First-principles data

r²SCAN+rVV10 shifted to the HSE06 gap run on K3ErBi2S6 (No. 12) (remark: 4f levels left out) finished: onset of direct absorption at 1 per μm = 3.31 eV, theoretical onset above band gap = 0.50 eV, onset of direct absorption at 10 per μm = 3.38 eV, direct absorption at 589 nm = 0.00 per μm, efficiency of an ideal solar cell 0.5 μm thick by direct absorption = 2.1 %